| Compound | Space group | System | Theory | Result |
|---|---|---|---|---|
| hexagonal Mn$_5$Ga$_3$ (10-10) surface | P6$_3$/mcm, no. 193 | - | r²SCAN | surface energy 1.54 J/m² |
| tetragonal Cm$_3$Si$_6$N$_{11}$ | P4bm, no. 100 | - | r²SCAN | net spin moment (with spin-orbit coupling) 6.83 μB per formula unit |
| monoclinic GdCu$_2$O$_4$ | C2/c, no. 15 | for T = 600 K | r²SCAN | lattice thermal conductivity within one 100 nm grain (a) 4.4 W/(m K); lattice thermal conductivity within one 100 nm grain (b) 5.2 W/(m K); lattice thermal conductivity within one 100 nm grain (c) 4.4 W/(m K) |
| Al5As2Sb3 | I-4m2 | - | GGA-PBEsol | lowest optical phonon at the zone centre (negative if imaginary) 52.70 cm⁻¹ |
| Ca4Fe9O17 | P1 | - | r²SCAN+U | volume 11.9 Å³ per atom |
| rhombohedral KGdS$_2$ | R-3m, no. 166 | - | r²SCAN+rVV10 and HSE06 | electronic permittivity 4.40; ionic permittivity 6.71; refractive index 2.10; birefringence 0.247; reflectance below the gap 0.125; electronic polarisability 13.2 Å³ per formula unit |
| hexagonal HfCuGe | P6$_3$/mmc, no. 194 | - | LAK | density of states within about 0.2 eV of the Fermi level 0.323 states/eV per atom |
| rhombohedral Sn$_3$PS$_4$F$_3$ | R3, no. 146 | 119Sn Mössbauer effect | r²SCAN | isomer shift against CaSnO3 or SnO2 (Sn) 3.49 mm/s; quadrupole splitting (Sn) 1.69 mm/s; field gradient Vzz (Sn) -20.3 ×10²¹ V/m²; field gradient's asymmetry (Sn) 0.22 |
| hexagonal NaBaPdH$_3$ (10-10) surface | P6$_3$/mmc, no. 194 | terminated by half a layer of Na, with 2 H beneath | r²SCAN | outer atoms move out from slab middle (Na) -0.24 Å |
| NbW3S2Se6 | P3m1 | - | LDA | volume 19.2 Å³ per atom |
| monoclinic Li$_2$LaLuTe$_4$ | P2/m, no. 10 | - | r²SCAN | lowest optical phonon at the zone centre (negative if imaginary) 43.72 cm⁻¹; mean electronic relative permittivity 7.305; long-wavelength refractive index (mean over directions) 2.703 |
| monoclinic MgZn$_2$(AsO$_4$)$_2$ | P2$_1$/c, no. 14 | interstitial hydrogen | HSE06 | transition level above valence band (+1/-1) 3.83 eV; transition level below conduction band (+1/-1) 1.06 eV |
| Ba9BiAs2O3 | P-3m1 | - | r²SCAN | density of states within about 0.4 eV of the Fermi level 0.507 states/eV per atom |
| tetragonal Sr$_2$EuAsCl$_3$ | P4/mmm, no. 123 | - | r²SCAN+rVV10 | largest spin moment within a sphere 6.88 μB |
| CeAg2Rb3Cl9 | P-3m1 | - | r²SCAN+rVV10 | band centre from the valence band top (filled shells, Ce 4f) -1.89 eV; electrons per atom (filled shells, Cl 3p) 5.5; band centre from the valence band top (filled shells, Cl 3p) -3.08 eV |
| orthorhombic Bi$_2$ZnO$_5$ | Pbca, no. 61 | - | r²SCAN | energy above hull 33 meV/atom; cohesive energy 3.73 eV/atom; density 8.39 g/cm³; formation energy with spin-orbit coupling -1.087 eV/atom |